Computed values

[DFT (r2SCAN)] Ir₃NaB₂ (P6/mmm): volume-normalised absorption cross-section of a small spherical particle in water over 400–700 nm = 20 μm²/μm³, volume-normalised absorption cross-section of a small spherical particle in water over 700–1350 nm = 7.8 μm²/μm³
[r²SCAN+rVV10] Ga₂Sr₃O₆ (I4/mmm): ΔHf = -2.71 eV/atom